Simulation summary

hexagonal Tb2Co2I in P63/mmc, No. 194 | r²SCAN | stiffness matrix element C11 118 GPa | stiffness matrix element C12 56.0 GPa | stiffness matrix element C13 23.3 GPa | stiffness matrix element C33 107 GPa | stiffness matrix element C44 24.5 GPa
monoclinic MnAs2Se4 in C2/m, No. 12 | r2SCAN+rVV10 | stiffness matrix element C46 -1.5 GPa
monoclinic Bi2CoSnO6 in P21/c, No. 14 | r2SCAN+U | stiffness matrix element C11 229 GPa | stiffness matrix element C12 108 GPa | stiffness matrix element C13 117 GPa | stiffness matrix element C22 221 GPa | stiffness matrix element C23 130 GPa | stiffness matrix element C33 226 GPa
monoclinic Y3NTe3 in P21/c, No. 14 | r2SCAN+rVV10 | stiffness matrix element C44 27.8 GPa | stiffness matrix element C55 27.1 GPa | stiffness matrix element C66 22.2 GPa | stiffness matrix element C15 -4.5 GPa | stiffness matrix element C25 -3.9 GPa | stiffness matrix element C35 -6.9 GPa
paralaurionite (Pb(OH)Cl) | r2SCAN+rVV10 | stiffness matrix element C44 16.2 GPa | stiffness matrix element C55 16.6 GPa | stiffness matrix element C66 10.2 GPa | stiffness matrix element C15 -6.8 GPa | stiffness matrix element C25 -4.5 GPa | stiffness matrix element C35 -1.1 GPa
monoclinic Ca2Mg3Ni2 in C2/m, No. 12 | r²SCAN | stiffness matrix element C11 70.4 GPa | stiffness matrix element C12 31.2 GPa | stiffness matrix element C13 27.2 GPa | stiffness matrix element C22 69.2 GPa | stiffness matrix element C23 50.3 GPa | stiffness matrix element C33 71.3 GPa
tetragonal CaMn2P2 in I4/mmm, No. 139 | r²SCAN (remark: elastically unstable) | stiffness matrix element C11 135 GPa | stiffness matrix element C12 28.2 GPa | stiffness matrix element C13 27.8 GPa | stiffness matrix element C33 69.6 GPa | stiffness matrix element C44 -1.4 GPa | stiffness matrix element C66 42.9 GPa
monoclinic BeAs2 in C2/c, No. 15 | r²SCAN | stiffness matrix element C46 0.0 GPa